DFT results

## monoclinic CoPdAs6 (C2/m, monoclinic)
PBEsol+DMFT results
electronic specific heat coefficient C_el/T: 11.664 mJ/(mol K²)

## tetragonal Pt8Ni2ZnHg (I4/mmm, tetragonal)
PBEsol+DMFT results
electronic specific heat coefficient C_el/T: 65.62 mJ/(mol K²)

## tetragonal TiMoN2 (I4_1/amd, tetragonal), at the lattice parameters of TiNbN2
PBEsol+DMFT results
electronic specific heat coefficient C_el/T: 7.184 mJ/(mol K²)

## tetragonal Ta4CoP (I422, tetragonal)
PBEsol+DMFT results
electronic specific heat coefficient C_el/T: 5.550 mJ/(mol K²)

## CoAg2Cu2 (I4/mmm)
PBEsol+DMFT results
electronic specific heat coefficient C_el/T: 56.00 mJ/(mol K²)

## BaIrRhO6 (P-31m)
PBEsol+DMFT results
electronic specific heat coefficient C_el/T: 24.012 mJ/(mol K²)

## trigonal AuNiBi2 (P-3m1, trigonal), (10-10) surface plane, 3.8 Å thin film
PBEsol+DMFT results
electronic specific heat coefficient C_el/T: 3.040 mJ/(mol K²)

## YZr2Rh3 (P4/mmm)
PBEsol+DMFT results
electronic specific heat coefficient C_el/T: 11.886 mJ/(mol K²)

## monoclinic HfTi2VSe8 (P2/m, monoclinic)
PBEsol+DMFT results
electronic specific heat coefficient C_el/T: 52.43 mJ/(mol K²)

## Sc2TiN3 (P-3m1), on the lattice of Sc2HfN3
PBEsol+DMFT results
electronic specific heat coefficient C_el/T: 3.762 mJ/(mol K²)

## tetragonal TiPd2 (I4/mmm, tetragonal), [001] axis strained uniaxially by -3%
PBEsol+DMFT results
electronic specific heat coefficient C_el/T: 5.424 mJ/(mol K²)

## orthorhombic CaIrCoSi2 (F222, orthorhombic), chemically ordered, I-4m2
PBEsol+DMFT results
electronic specific heat coefficient C_el/T: 4.275 mJ/(mol K²)

## TaPt2Pd (Pmmn)
PBEsol+DMFT results
electronic specific heat coefficient C_el/T: 3.752 mJ/(mol K²)

## tetragonal Ti2SiAsTe2 (P-4m2, tetragonal), free-standing 2D crystal, layer number N = 1
PBEsol+DMFT results
electronic specific heat coefficient C_el/T: 5.784 mJ/(mol K²)

## rhombohedral TiAu3 (R-3m, rhombohedral)
PBEsol+DMFT results
electronic specific heat coefficient C_el/T: 35.372 mJ/(mol K²)

## cubic manganese disilicide (MnSi2) (Fm-3m, cubic)
PBEsol+DMFT results
electronic specific heat coefficient C_el/T: 35.16 mJ/(mol K²)

## FeCo10Ni (Pmm2), at 15 GPa
PBEsol+DMFT results
electronic specific heat coefficient C_el/T: 136.7 mJ/(mol K²)

## tetragonal ScFe4P2 (P4_2/mnm, tetragonal), (1 0 0) surface plane, 10.2 Å thin film
PBEsol+DMFT results
electronic specific heat coefficient C_el/T: 64.750 mJ/(mol K²)

## Ti3Co3RuAl (C2221)
PBEsol+DMFT results
electronic specific heat coefficient C_el/T: 27.984 mJ/(mol K²)

## orthorhombic NbAu2 (Cmmm, orthorhombic)
PBEsol+DMFT results
electronic specific heat coefficient C_el/T: 2.382 mJ/(mol K²)

## antiperovskite Co3InN, at the lattice parameters of Co3PdN
PBEsol+DMFT results
electronic specific heat coefficient C_el/T: 32.460 mJ/(mol K²)

## tetragonal V3NbCo2 (P4/mmm, tetragonal)
PBEsol+DMFT results
electronic specific heat coefficient C_el/T: 43.716 mJ/(mol K²)

## tetragonal CuPbOS (P4/nmm, tetragonal)
PBEsol+DMFT results
electronic specific heat coefficient C_el/T: 5.396 mJ/(mol K²)

## Ti3W2Zn, (110) film, about 9 Å thick
PBEsol+DMFT results
electronic specific heat coefficient C_el/T: 22.758 mJ/(mol K²)

## hexagonal TiIrGe (P-6m2, hexagonal)
PBEsol+DMFT results
electronic specific heat coefficient C_el/T: 5.400 mJ/(mol K²)

## tetragonal YFeB (P4/nmm, tetragonal), pressure: 4 GPa
PBEsol+DMFT results
electronic specific heat coefficient C_el/T: 12.324 mJ/(mol K²)

## orthorhombic CoCuZnAl (Cmm2, orthorhombic)
PBEsol+DMFT results
electronic specific heat coefficient C_el/T: 6.192 mJ/(mol K²)

## triclinic NbMoS3Se (P1, triclinic)
PBEsol+DMFT results
electronic specific heat coefficient C_el/T: 6.282 mJ/(mol K²)

## CoNiAs (P4/nmm)
PBEsol+DMFT results
electronic specific heat coefficient C_el/T: 2.496 mJ/(mol K²)

## cubic TiIrCuIn (F-43m, cubic), (111) biaxial strain, ε = +0.8%
PBEsol+DMFT results
electronic specific heat coefficient C_el/T: 8.672 mJ/(mol K²)

## orthorhombic dinickel silicide (Ni2Si) (Pmmn, orthorhombic), (0 1 0) surface plane, 3.8 Å thin film
PBEsol+DMFT results
electronic specific heat coefficient C_el/T: 12.015 mJ/(mol K²)

## cubic Ta6PdPt (Pm-3, cubic), [111] axis strained uniaxially by +1.6%
PBEsol+DMFT results
electronic specific heat coefficient C_el/T: 16.712 mJ/(mol K²)